Q: What does PBEsol+DMFT give for AuPd₅ (space group Cmmm)?
A: The Sommerfeld coefficient γ is 28.542 mJ/(mol K²).

Task: estimate the r2SCAN+rVV10 result for ScSe₈Y₆ (space group Fm3̄m).
Answer: energy above hull (E_hull) 7 meV atom⁻¹, cohesive energy 5.56 eV atom⁻¹, density of states at the Fermi level 0.40 per eV per atom, bare Sommerfeld coefficient 14.1 mJ/(mol K²) and mass per unit volume 5.43 g/cm3

Task: estimate the r2SCAN meta-GGA result for In₃Pd (space group Cmcm).
Answer: energy above hull (E_hull) 47 meV atom⁻¹, cohesive energy 3.16 eV atom⁻¹, density of states at the Fermi level 0.29 per eV per atom, bare Sommerfeld coefficient 2.76 mJ/(mol K²) and mass per unit volume 8.63 g/cm3

Task: estimate the r2SCAN meta-GGA result for Al₂Au₃NiZr₂ (space group P3m1).
Answer: energy above hull (E_hull) 52 meV atom⁻¹, cohesive energy 4.80 eV atom⁻¹, density of states at the Fermi level 0.44 per eV per atom, bare Sommerfeld coefficient 8.24 mJ/(mol K²), mass per unit volume 10.52 g/cm3 and formation enthalpy with spin-orbit coupling -0.649 eV atom⁻¹

Q: What does PBEsol+DMFT give for HfNiY (space group P4/nmm)?
A: The Sommerfeld coefficient γ is 7.140 mJ/(mol K²).

Q: What does r2SCAN meta-GGA give for Gd₂P₃Th (space group Immm)?
A: The energy above hull (E_hull) is 0.0 meV atom⁻¹, the cohesive energy is 5.82 eV atom⁻¹, the density of states at the Fermi level is 0.28 per eV per atom, the bare Sommerfeld coefficient is 3.90 mJ/(mol K²), the mass per unit volume is 7.30 g/cm3 and the formation enthalpy with spin-orbit coupling is -1.797 eV atom⁻¹.

Task: estimate the r2SCAN meta-GGA result for YSc4InN6 (space group P-3m1).
Answer: frequency of the lowest Γ-point optical mode (negative values denote imaginary frequencies) 83.31 cm^-1, mean linear expansion coefficient α at room temperature 8.523 ×10⁻⁶ K⁻¹, mean Gruneisen parameter ⟨γ⟩ (300 K) 1.895, isobaric heat capacity C_p at room temperature 239.5 J/(mol K) and third-law entropy at 298.15 K 225.8 J/(mol K)

Q: What does r2SCAN meta-GGA give for Ga₂RhY₈ (space group C2/m)?
A: The energy above hull (E_hull) is 80 meV atom⁻¹, the cohesive energy is 4.41 eV atom⁻¹, the density of states at the Fermi level is 0.70 per eV per atom, the bare Sommerfeld coefficient is 18.0 mJ/(mol K²) and the mass per unit volume is 5.36 g/cm3.

Q: What does r2SCAN+rVV10 give for amorphous As35Ge23In10Se32 (remark: a learned potential made the glass)?
A: The phonon entropy S_ph (T = 300 K) is 4.74 k_B per atom and the zero-point vibrational energy (ZPVE) is 27.1 meV atom⁻¹.

Task: estimate the r2SCAN+rVV10 result for Si₀.₇₈B₀.₂₂OxNy glass (N/(N+O) = 0.16) (remark: a learned potential made the glass).
Answer: phonon entropy S_ph (T = 300 K) 1.53 k_B per atom and zero-point vibrational energy (ZPVE) 111 meV atom⁻¹

Task: estimate the r2SCAN meta-GGA result for Cd₄Mg₃Zr (space group P4/mmm).
Answer: energy above hull (E_hull) 4 meV atom⁻¹, cohesive energy 2.01 eV atom⁻¹, density of states at the Fermi level 0.35 per eV per atom, bare Sommerfeld coefficient 6.64 mJ/(mol K²) and mass per unit volume 6.11 g/cm3

Q: What does DFT (PBEsol) give for BiScSe₃ (space group P2₁/m)?
A: The frequency of the lowest Γ-point optical mode (negative values denote imaginary frequencies) is 34.33 cm^-1, the mean linear expansion coefficient α at room temperature is 9.422 ×10⁻⁶ K⁻¹, the mean Gruneisen parameter ⟨γ⟩ (300 K) is 0.415, the isobaric heat capacity C_p at room temperature is 120.45 J/(mol K) and the third-law entropy at 298.15 K is 206.35 J/(mol K).

Q: What does PBEsol+DMFT give for Fe₂Ge₂PdPt (space group P4mm)?
A: The Sommerfeld coefficient γ is 161.16 mJ/(mol K²).

Q: What does r2SCAN meta-GGA give for Cu₆MgO₈ (space group Fm3̄m)?
A: The energy above hull (E_hull) is 16 meV atom⁻¹, the cohesive energy is 4.19 eV atom⁻¹, the density of states at the Fermi level is 0.17 per eV per atom, the bare Sommerfeld coefficient is 5.9 mJ/(mol K²) and the mass per unit volume is 4.86 g/cm3.

Q: What does PBEsol+DMFT give for NbAlCo4 (space group Pmma) (2 + 2 superlattice)?
A: The Sommerfeld coefficient γ is 42.510 mJ/(mol K²).

Task: estimate the r2SCAN meta-GGA result for B₄MgNi (space group Cmmm).
Answer: energy above hull (E_hull) 69 meV atom⁻¹, cohesive energy 5.36 eV atom⁻¹, density of states at the Fermi level 0.30 per eV per atom, bare Sommerfeld coefficient 4.20 mJ/(mol K²) and mass per unit volume 4.05 g/cm3

Task: estimate the r2SCAN+rVV10 result for BaGaIr (space group P4/nmm).
Answer: energy above hull (E_hull) 1 meV atom⁻¹, cohesive energy 4.82 eV atom⁻¹, density of states at the Fermi level 0.09 per eV per atom, bare Sommerfeld coefficient 0.63 mJ/(mol K²), mass per unit volume 8.46 g/cm3 and formation enthalpy with spin-orbit coupling -0.515 eV atom⁻¹

Task: estimate the r2SCAN meta-GGA result for Ag₅CuF₈ (space group I4̄).
Answer: S_vib(50 K) 88 J/(mol K), S_vib(100 K) 204 J/(mol K), S_vib(200 K) 384 J/(mol K), S_vib(298 K) 507 J/(mol K), S_vib(600 K) 741 J/(mol K) and S_vib(1000 K) 917 J/(mol K)

In experiments on Ag2HgSe4Sn (Pmn21), the density is 6.523 g/cm³ (orthorhombic, calculated from X-ray cell).
Task: estimate the r2SCAN+rVV10 result for Ag₂HgSe₄Sn (space group Pmn2₁).
Answer: energy above hull (E_hull) 14 meV atom⁻¹, cohesive energy 2.93 eV atom⁻¹, density of states at the Fermi level 0.004 per eV per atom, bare Sommerfeld coefficient 0.072 mJ/(mol K²), mass per unit volume 6.40 g/cm3 and formation enthalpy with spin-orbit coupling -0.264 eV atom⁻¹

Task: estimate the r2SCAN meta-GGA result for CoIr₂Ni₄ (space group C2/m).
Answer: energy above hull (E_hull) 33 meV atom⁻¹, cohesive energy 5.36 eV atom⁻¹, density of states at the Fermi level 0.87 per eV per atom, bare Sommerfeld coefficient 14.42 mJ/(mol K²), mass per unit volume 13.59 g/cm3 and formation enthalpy with spin-orbit coupling 0.008 eV atom⁻¹

Q: What does PBEsol+DMFT give for MoSnTe₄ (space group P6̄m2)?
A: The Sommerfeld coefficient γ is 4.908 mJ/(mol K²).

Task: estimate the r2SCAN meta-GGA result for NbCoGe (space group Pnma).
Answer: molar heat capacity at constant volume at 50 K 12.6 J/(mol K), molar heat capacity at constant volume at 100 K 38.7 J/(mol K), molar heat capacity at constant volume at 200 K 61.8 J/(mol K), molar heat capacity at constant volume at 298 K 68.4 J/(mol K), molar heat capacity at constant volume at 600 K 73.2 J/(mol K) and molar heat capacity at constant volume at 1000 K 74.1 J/(mol K)

Q: What does PBEsol+DMFT give for AlNSc₂V (space group P4/mmm)?
A: The Sommerfeld coefficient γ is 18.410 mJ/(mol K²).

Task: estimate the r2SCAN meta-GGA result for Mn₃Se₆Ti (space group R3).
Answer: molar heat capacity at constant volume at 50 K 89 J/(mol K), molar heat capacity at constant volume at 100 K 177 J/(mol K), molar heat capacity at constant volume at 200 K 227 J/(mol K), molar heat capacity at constant volume at 298 K 239 J/(mol K), molar heat capacity at constant volume at 600 K 247 J/(mol K) and molar heat capacity at constant volume at 1000 K 248 J/(mol K)